Calculated properties

According to DFT (r2SCAN), Bi2CaHfLa2O4 [Amm2, orthorhombic] has a contrast of the reflectance between polarisations at 633 nm of 8 points and a redness a* less yellowness b* of 27.
According to DFT (r2SCAN), NaSrCa2Nb4O12 [Pm] has a contrast of the reflectance between polarisations at 633 nm of 22 points, a mean ε2 of the transitions between bands from 800 to 2500 nm of 1.0, a mean absorption of a small sphere in water from 700 to 1350 nm of 44.4 μm² per μm³ and a mean absorption of a small sphere in water from 400 to 700 nm of 4.5 μm² per μm³.